First-principles data

compound  symmetry  theory  work function [eV]
C3 Sn2 Zr5(01-12) surface  No. 166  r²SCAN  3.68